With PET-OMAD-S (machine-learned potential), we obtain for La2Rh2In (P4/mbm, tetragonal) a unit-cell volume of 226.8 Å³ and a number of formula units Z of 2.
With PBEsol, we obtain for FeVO4 (Cmmm) a cell volume V (12 atoms) of 109.0 Å³.